Computed values

ordered Sr0.5Ca1.5Ge [Pmc2_1, orthorhombic]
functional: HSE06+SOC
undoped conductivity over relaxation time (600 K): 0.0019 ×10¹⁸ per Ω m s
undoped conductivity over relaxation time (900 K): 0.048 ×10¹⁸ per Ω m s

RbCr4TiSe8 [C2/m, monoclinic]
functional: r²SCAN
site moments (Ti): 0.68 μB

PuHfO3 [Pnma, orthorhombic]
functional: r²SCAN
net moment: 0.00 μB per atom

Cu2NiPS4 [I-4, tetragonal]
functional: r²SCAN
mean spins with what they induce (Ni): 0.96 μB

YCuBC [P4/nmm, tetragonal]
functional: r²SCAN
resistivity from phonons at 300 K (in the basal plane): 22.96 μΩ cm
resistivity from phonons at 300 K (along c): 49.38 μΩ cm
electron-phonon coupling constant λ: 0.525
electrons' mean free path at 300 K: 7.711 nm

La2NiAg [P21/m]
functional: r²SCAN
width of hyperbolic range: 0.00 eV
mean interband ε2 from 800 to 2500 nm: 37

FeTi2O5 (iron dititanate) [C2/c, monoclinic], temp. 600 K
functional: r²SCAN+U
frequency below which heat is carried (50%): 83 cm-1
frequency below which heat is carried (90%): 331 cm-1

SrCa2Ag2 [P4/mbm, tetragonal]
functional: r²SCAN
volume: 30.6 Å³ per atom

InS (indium monosulfide) [Pnnm, orthorhombic]
functional: HSE06
onset of strong absorption (10 per μm): 2.635 eV
reflectance at 589 nm: 26.22 %
refractive index at 589 nm: 3.099
refractive index at 193 nm: 1.871
extinction coefficient at 193 nm: 2.031

ZnBe2O3 [Cmc2_1, orthorhombic]
functional: DD-RSH-CAM with spin-orbit coupling
calculated band gap: 7.62 eV

Pt5In [P-62m, hexagonal]
functional: r²SCAN-L
energy of formation: -0.22 eV per atom

Rb4PuO5 [I4]
functional: r²SCAN
net moment: 0.00 μB per atom